DFT results

When ordered Hf₀.₅Zr₁.₅Ag in P4mm, #99 is calculated with DFT (LDA), the unit cell volume is 119.0 Å³ and the number of atoms in the cell is 6.
We ran HSEsol on CuP2 in P21/c and found that its conventional cell volume (Z = 4) is 188.6 Å³ and its volume per atom is 15.72 Å³.